With r2SCAN, we obtain for orthorhombic RhAl5 [Pmma, orthorhombic] a reflectance trough wavelength of 740 nm and a reflectivity at the dip wavelength of 65 %.
Calculations on monoclinic RbAsSe2 [C2/c, monoclinic] with r²SCAN+rVV10 yield a me* (23° from [101]) of 0.51 mₑ, an electron m* (∥ b) of 3.0 mₑ and a me* (24° from [10−1]) of 3.6 mₑ.
Calculations on tetragonal Mg5Pt4In [P4/mmm, tetragonal] with r2SCAN yield a 450 nm reflectance of 64 %, a 550 nm reflectance of 71 %, a 633 nm reflectance of 73 % and a 650 nm reflectance of 74 %.
With r2SCAN, we obtain for AuP2O6 [C2/c] a mean Bader charge on gold atoms of 1.12 e, a mean Bader charge on phosphorus atoms of 3.87 e and a mean Bader charge on oxygen atoms of -1.48 e.